Calculated properties

| crystal | symmetry | system | method | computed VBM–CBM gap [eV] |
|---|---|---|---|---|
| YMgGa | P6_3mc, No. 186 | at 4 gigapascals | HSE06 | 0.0 |